Computed values

r²SCAN run on La2Pd4GaAs3 (#115), B_i⁰, cell size N_atoms = 30 finished: largest displacement magnitude among host-lattice atoms = 0.805 Å
r²SCAN run on U4Re7Si6 (Im-3m), neutral Si interstitial, 34-atom cell finished: largest displacement magnitude among host-lattice atoms = 0.382 Å